{"formula": "tetragonal HfPdCu intermetallic", "sg": "No. 107", "xc": "DFT (r2SCAN)", "conventional cell volume (6 atoms) [Å³]": 95.40, "volume per atom [Å³]": 15.90}
{"formula": "cubic ordered Na₁.₅Li₀.₅Te", "sg": "No. 224", "xc": "PET-OMAD-S (machine-learned potential)", "unit cell volume [Å³]": 356.7, "number of atoms in the cell": 12}
{"formula": "cubic lead vanadium oxide (PbV₂O₇)", "sg": "No. 205", "xc": "r²SCAN+U", "unit cell volume (40 atoms) [Å³]": 720.4}
{"formula": "tetragonal Cs₂Ca₂BrCl₅", "sg": "No. 139", "xc": "r²SCAN+rVV10", "conventional cell volume [Å³]": 634.6, "number of formula units Z": 2}
{"formula": "trigonal Mo₆BGe₂", "sg": "No. 162", "xc": "PET-MAD-S 1.6 (machine-learned potential)", "cell volume [Å³]": 147.6, "number of formula units Z": 1}
{"formula": "monoclinic potassium molybdenum oxide (K₂Mo₃O₁₀)", "sg": "No. 15", "xc": "hybrid DFT (HSE06)", "cell volume V (Z = 4) [Å³]": 1024}
{"formula": "alpha-AgNpO₂(SeO₃)", "xc": "DFT (r2SCAN)", "volume of the unit cell [Å³]": 476.2, "number of atoms in the cell": 32, "volume per atom [Å³]": 14.88}
{"formula": "BaTh2S4", "sg": "I-42d", "xc": "DFT (r2SCAN)", "unit cell volume [Å³]": 682.4, "number of atoms in the cell": 28}
{"formula": "Co3NiSi8", "sg": "R-3m", "xc": "DFT (LDA)", "volume of the conventional unit cell (hexagonal axes, 36 atoms) [Å³]": 442.0}
{"formula": "orthorhombic lanthanum tantalum nitride (LaTa₂N₄)", "sg": "No. 62", "xc": "DFT (r2SCAN)", "unit cell volume [Å³]": 350.6, "number of atoms in the cell": 28, "volume per atom [Å³]": 12.52}
{"formula": "MgCdSi2As4", "sg": "I-4", "xc": "r²SCAN+rVV10", "conventional cell volume (16 atoms) [Å³]": 373.9}
{"formula": "rutile-type SiO₂", "xc": "DFT (r2SCAN)", "unit cell volume [Å³]": 46.73, "number of formula units Z": 2}
{"formula": "V2Si2O7", "sg": "Fd-3m", "xc": "DFT (r2SCAN)", "conventional cell volume [Å³]": 759.3, "number of atoms in the cell": 88}
{"formula": "orthorhombic scandium germanide (Sc₂Ge)", "sg": "No. 51", "xc": "DFT (r2SCAN)", "cell volume V (48 atoms) [Å³]": 1000, "volume per atom [Å³]": 20.84}
{"formula": "rhombohedral PbGeO₃", "sg": "No. 148", "xc": "DFT (r2SCAN)", "cell volume (hexagonal axes, Z = 6) [Å³]": 483.0, "volume per atom [Å³]": 16.10}
{"formula": "rhombohedral tantalum chromium carbide (Ta₄CrC₅)", "sg": "No. 166", "xc": "SevenNet-l3i5 (machine-learned potential)", "conventional cell volume (hexagonal axes) [Å³]": 324.1, "number of formula units Z": 3}
{"formula": "rhombohedral silver copper selenide (AgCu₃Se₂)", "sg": "No. 166", "xc": "DFT (PBEsol)", "volume of the conventional unit cell (hexagonal axes, Z = 3) [Å³]": 293.1, "volume per atom [Å³]": 16.28}
{"formula": "cubic Ti₅Ni₃ intermetallic", "sg": "No. 229", "xc": "DFT (PBEsol)", "unit cell volume [Å³]": 219.0, "number of atoms in the cell": 16}
{"formula": "Mg10ZnPb", "sg": "P-62m", "xc": "DFT (PBE)", "unit cell volume (Z = 1) [Å³]": 271.4}
{"formula": "tetragonal lanthanum nickel copper silicide (La₂Ni₄CuSi₃)", "sg": "No. 115", "xc": "MS1", "unit cell volume (10 atoms) [Å³]": 158.8, "volume per atom [Å³]": 15.88}
{"formula": "MgHfH6", "sg": "R3", "xc": "DFT (r2SCAN)", "volume of the unit cell (hexagonal axes) [Å³]": 163.4, "number of formula units Z": 3}
{"formula": "Ag2TaNbO6", "sg": "R3", "xc": "DFT (PBEsol)", "cell volume V (hexagonal axes) [Å³]": 359.1, "number of formula units Z": 3}
{"formula": "triclinic BaSrPd₄Sn₄ intermetallic", "sg": "No. 2", "xc": "DFT (r2SCAN)", "volume of the conventional unit cell [Å³]": 246.1, "number of formula units Z": 1, "volume per atom [Å³]": 24.61}
{"formula": "monoclinic CuTi₂Sb₂P", "sg": "No. 8", "xc": "r²SCAN+SOC", "unit cell volume (Z = 4) [Å³]": 436.1}
{"formula": "tetragonal zinc lanthanum nitride (ZnLa₂N₂)", "sg": "No. 139", "xc": "DFT (r2SCAN)", "unit cell volume (10 atoms) [Å³]": 180.6}
{"formula": "rhombohedral MnSeS", "sg": "No. 160", "xc": "r²SCAN+rVV10", "cell volume V (hexagonal axes, Z = 3) [Å³]": 179.4}
{"formula": "hexagonal HfTi₃ intermetallic", "sg": "No. 191", "xc": "DFT (r2SCAN)", "cell volume [Å³]": 224.0, "number of formula units Z": 3}
{"formula": "tetragonal lead titanium tin oxide (PbTi₂SnO₆)", "sg": "No. 123", "xc": "PET-OMat-S (machine-learned potential)", "cell volume V [Å³]": 124.2, "number of atoms in the cell": 10}
{"formula": "tetragonal Fe₂Pd₉Bi intermetallic", "sg": "No. 139", "xc": "SevenNet-0 (machine-learned potential)", "remark": "not the ground state", "unit cell volume (48 atoms) [Å³]": 762.0}
{"formula": "rhombohedral ordered Ga₀.₆Al₀.₄P", "sg": "No. 160", "xc": "PET-OMAD-S (machine-learned potential)", "unit-cell volume (hexagonal axes) [Å³]": 607.6, "number of atoms in the cell": 30, "volume per atom [Å³]": 20.25}
{"formula": "cubic Ti₃SiO", "sg": "No. 221", "xc": "SevenNet-0 (machine-learned potential)", "cell volume (5 atoms) [Å³]": 64.37, "volume per atom [Å³]": 12.87}
{"formula": "NbZrW2C4", "sg": "P2/m", "xc": "MACE-MPA-0 (machine-learned potential)", "volume of the conventional unit cell [Å³]": 89.75, "number of atoms in the cell": 8}